Simulation summary

## Ta4ZnC2S (P-6m2)
DFT-r2SCAN results
N(E) within ~0.2 eV of E_F: 0.430 states/eV per atom

## cubic TiN(100) on a monoclinic HfS₃(001) substrate
r²SCAN+rVV10 with HSE06 band edges results
remark: this method failed a lab check: a barrier's change between two metals on one substrate
n-type barrier height: 0.660 eV
p-type barrier height: 1.28 eV

## MoB-type tungsten monoboride
PBEsol + SOC results
a-axis resistivity at room temperature: 15 μΩ cm
c-axis resistivity at room temperature: 21 μΩ cm
experimental value: WB (β, orthorhombic Bf CrB-type, Cmcm): resistivity = 25 μΩ cm

## PdPtTe₂ (P3̄m1, no. 164)
DFT-r2SCAN results
modulus of rigidity (G): 17 GPa
Young's modulus: 48 GPa